Computed values

Task: estimate the r2SCAN+rVV10 result for CaLa2ScTe4 (P2/m).
Answer: E_hull 63 meV atom⁻¹, energy of cohesion 4.79 eV per atom, D(EF) 0.59 per eV per atom, bare Sommerfeld coefficient 11.20 mJ/(mol K²), D_calc 5.88 g cm⁻³ and formation energy with SOC -1.673 eV per atom

Task: estimate the PBEsol+DMFT result for TiCoSi (titanium cobalt silicide) (Pnma) (external pressure of 4 GPa).
Answer: γ 7.248 mJ/(mol K²)

Task: estimate the r2SCAN+rVV10 result for Bi4SbS7 (Cm).
Answer: E_hull 87 meV atom⁻¹, energy of cohesion 3.21 eV per atom, D(EF) 0.31 per eV per atom, bare Sommerfeld coefficient 8.6 mJ/(mol K²), D_calc 6.44 g cm⁻³ and formation energy with SOC -0.263 eV per atom

Q: What does r2SCAN meta-GGA give for Mg2CrSO8 (Amm2)?
A: The orientation-averaged linear thermal expansion coefficient αL(300 K) is 11.78 10⁻⁶/K, the mean Gruneisen parameter ⟨γ⟩ (300 K) is 1.003, the Cp at 300 K is 202.1 J/(mol K) and the S at 298.15 K is 188.2 J/(mol K).

Task: estimate the r2SCAN meta-GGA result for Sr2PdZn4Ga3 (P-4m2).
Answer: E_hull 44 meV atom⁻¹, energy of cohesion 2.65 eV per atom, D(EF) 0.36 per eV per atom, bare Sommerfeld coefficient 8.5 mJ/(mol K²) and D_calc 6.24 g cm⁻³

Task: estimate the r2SCAN meta-GGA result for the Co-Pd compound Co2Pd (P-3m1).
Answer: E_hull 107 meV atom⁻¹, energy of cohesion 4.42 eV per atom, D(EF) 0.79 per eV per atom, bare Sommerfeld coefficient 5.61 mJ/(mol K²) and D_calc 10.08 g cm⁻³

Q: What does r2SCAN+rVV10 give for In2Mg2Se4S (P-3m1)?
A: The vibrational entropy at 50 K is 48.6 J/(mol K), the vibrational entropy at 100 K is 124.2 J/(mol K), the vibrational entropy at 200 K is 245.7 J/(mol K), the vibrational entropy at 298 K is 328.5 J/(mol K), the vibrational entropy at 600 K is 480.6 J/(mol K) and the vibrational entropy at 1000 K is 594.0 J/(mol K).

Task: estimate the r2SCAN+rVV10 result for SnBiP (tin bismuth phosphide) (C2/m).
Answer: E_hull 98 meV atom⁻¹, energy of cohesion 3.13 eV per atom, D(EF) 0.41 per eV per atom, bare Sommerfeld coefficient 2.88 mJ/(mol K²), D_calc 7.39 g cm⁻³ and formation energy with SOC 0.048 eV per atom

Task: estimate the PBEsol+DMFT result for the (001) surface of Ni8Te (I4/mmm) (5.4 Å film).
Answer: γ 214.38 mJ/(mol K²)

Q: What does r2SCAN+U+rVV10 give for Fr3V2Br9 (francium vanadium bromide) (P6_3/mmc)?
A: The constant-volume heat capacity at 50 K is 197 J/(mol K), the constant-volume heat capacity at 100 K is 281 J/(mol K), the constant-volume heat capacity at 200 K is 328 J/(mol K), the constant-volume heat capacity at 298 K is 339 J/(mol K), the constant-volume heat capacity at 600 K is 346 J/(mol K) and the constant-volume heat capacity at 1000 K is 349 J/(mol K).

Q: What does r2SCAN meta-GGA give for the Ba-Pd-Cu-Sn compound Ba2PdCuSn4 (Amm2)?
A: The E_hull is 10 meV atom⁻¹, the energy of cohesion is 3.76 eV per atom, the D(EF) is 0.42 per eV per atom, the bare Sommerfeld coefficient is 8.00 mJ/(mol K²), the D_calc is 6.88 g cm⁻³ and the formation energy with SOC is -0.626 eV per atom.

Q: What does r2SCAN meta-GGA give for the Sr-Pd-Pt-In compound Sr2Pd3PtIn4 (P-4m2)?
A: The E_hull is 42 meV atom⁻¹, the energy of cohesion is 3.83 eV per atom, the D(EF) is 0.47 per eV per atom, the bare Sommerfeld coefficient is 11.1 mJ/(mol K²), the D_calc is 8.12 g cm⁻³ and the formation energy with SOC is -0.699 eV per atom.